DFT (LDA) run on Bi₃AsSe₆ (R3m), ε_biax = +2% in the (0001) plane finished: energy difference ΔE with respect to the unstrained lattice = 6.108 meV per atom, mean in-plane stress (negative in compression) = 1.861 GPa
WC run on FeCo₇ intermetallic (Fm3̄m), ε_biax = +2% in the (001) plane finished: energy difference ΔE with respect to the unstrained lattice = 6.752 meV per atom, mean in-plane stress (negative in compression) = 4.562 GPa
DFT (PBEsol) run on strontium pyrotantalate (Cmcm), +1.12% [100]/[001] shear strain finished: energy difference ΔE with respect to the unstrained lattice = 0.540 meV per atom, τ = 1.114 GPa
hybrid DFT (HSE06) run on iron germanide Fe₁₃Ge₃ (Pm3̄m), -3% strain applied along the [111] axis (remark: doubtful) finished: energy difference ΔE with respect to the unstrained lattice = 8.677 meV per atom, axial stress under uniaxial loading (tensile positive) = -7.163 GPa
DFT (PBEsol) run on Ni₂AgCu₂Al₅ intermetallic (C2/m), ε_biax = -1.2% in the (010) plane (remark: doubtful) finished: energy difference ΔE with respect to the unstrained lattice = 3.306 meV per atom
DFT (r2SCAN) run on sodium barium tantalum oxide NaBa₄Ta₃O₁₂ (Im3̄m), +3% [110]/[001] shear strain finished: energy difference ΔE with respect to the unstrained lattice = 3.355 meV per atom, τ = 2.524 GPa
vdW-DF3-opt2 run on Cu₃VS₃Se (R3m), +0.75% strain applied along the [112̄0] axis finished: energy difference ΔE with respect to the unstrained lattice = 0.077 meV per atom, axial stress under uniaxial loading (tensile positive) = 0.456 GPa
r²SCAN+rVV10 run on IrGa₄Al intermetallic (I4/mcm), ε_biax = -3.6% in the (001) plane finished: energy difference ΔE with respect to the unstrained lattice = 23.66 meV per atom, mean in-plane stress (negative in compression) = -6.786 GPa
vdW-DF3-opt1 run on Cs₃NaMoWO₈ (P3m1), ε_biax = -0.5% in the (0001) plane finished: energy difference ΔE with respect to the unstrained lattice = 0.416 meV per atom, mean in-plane stress (negative in compression) = -0.364 GPa
PET-OMat-S (machine-learned potential) run on V6MoFe (P4/mmm), +2.4% biaxial strain in the (001) plane, other dimensions held finished: energy difference ΔE with respect to the unstrained lattice = 20.23 meV per atom, mean in-plane stress (negative in compression) = 9.685 GPa
PET-OMat-S (machine-learned potential) run on Ru₂NiAl intermetallic (Fm3̄m), ε_biax = +1% in the (001) plane finished: energy difference ΔE with respect to the unstrained lattice = 1.198 meV per atom, mean in-plane stress (negative in compression) = 1.478 GPa
DFT (PBEsol) run on cesium rubidium calcium hydride CsRbCaH₄ (I4mm), +3% [100]/[001] shear strain finished: energy difference ΔE with respect to the unstrained lattice = 0.527 meV per atom, τ = 0.263 GPa